First-principles data

Within r²SCAN, MgCdO<sub>2</sub> in R-3m is found to have a conventional cell volume (hexagonal axes, 12 atoms) of 134.2 Å³ and a volume per atom of 11.18 Å³.
HfZnNi in I4mm was studied in AM05, where its unit cell volume (Z = 2) equals 88.33 Å³ and its volume per atom equals 14.72 Å³.